Calculated properties

ZrMn$_{6}$Ge$_{5}$Sb (space group P-6m2)
functional: DFT-r2SCAN
formation energy from the elements: -0.23 eV per atom

α-MnAs (space group P63/mmc), (0001) surface, ending in half a plane of As over Mn
functional: DFT-r2SCAN
average surface stress (f$_{xx}$ + f$_{yy}$)/2 (positive in tension): 0.7 N/m

YZrGe2 (space group Pmn21)
functional: r²SCAN+rVV10
magnetic moment per atom: 0.00 μB/atom

Ni$_{2}$PtZn (space group P4/mmm)
functional: DFT-r2SCAN
g(E$_{F}$): 0.63 per eV per atom

K$_{2}$Zn(H$_{2}$P$_{2}$O$_{7}$)$_{2}$·2H$_{2}$O (space group P-1), chlorine-on-oxygen substitution ($\mathrm{Cl_{O}}$), lattice site 2i, frac. coords [0.05, 0.21, 0.77]
functional: r²SCAN with HSE06 band edges
(1+/1-) defect level above the top of the valence band: 4.14 eV
(1+/1-) defect level below the bottom of the conduction band: 3.00 eV

Ti2Ge3Si (space group C2221)
functional: DFT-r2SCAN
phonon free energy at 50 K: 38 meV per atom
phonon free energy at 100 K: 36 meV per atom
phonon free energy at 200 K: 22 meV per atom
phonon free energy at 298 K: -2 meV per atom
phonon free energy at 600 K: -118 meV per atom
phonon free energy at 1000 K: -330 meV per atom

trigonal SnS$_{2}$(0001) covered by vacancy-ordered double perovskite Cs$_{2}$ZrCl$_{6}$(111)
functional: r²SCAN+rVV10
work of separation W$_{sep}$: 0.240 J/m^2
d$_{min}$ (film–substrate): 3.72 Å
interface dipole: -0.128 eV

WP₂(111) [Cmc2₁]/RbLaS₂(0001) [R3̄m] interface
functional: r²SCAN+rVV10
remark: this method failed a lab check: work of separation
work of separation W$_{sep}$: 0.28 J/m^2

Ba2Au6Tl5Pb (space group Pm)
functional: DFT-r2SCAN
⟨d$_{NN}$⟩ (Pb site, 4-fold coordination): 2.920 Å

ordered Hg$_{0.25}$Mg$_{0.75}$S$_{0.5}$Se$_{0.5}$ (space group Pmm2)
functional: DFT-PBEsol
lowest optical-branch frequency at the BZ center (negative for an imaginary mode): 30.71 cm^-1
average high-frequency dielectric constant: 5.614
mean long-wavelength refractive index: 2.369

MgSn$_{2}$O$_{3}$ (space group Pmmn), neutral oxygen vacancy ($\mathrm{V_{O}}$) (2-fold site), 24-atom simulation cell, with respect to the elemental phases
functional: DFT (LDA)
remark: doubtful: it includes the strain energy of another functional's geometry
E$_{form}$: 5.02 eV

CoIrPt14 (space group Amm2)
functional: DFT-r2SCAN
plasma frequency: 4.47 eV
r.m.s. Fermi speed: 2.85 ×10⁵ m/s
resistivity–mean free path product (ρλ): 8.03 ×10⁻¹⁶ Ω m²
minimum plasma energy ħω_p: 3.12 eV
highest plasma frequency ω$_{p}$ in any direction: 5.12 eV
ρ$_{0λ}$ along the best axis: 6.46 ×10⁻¹⁶ Ω m²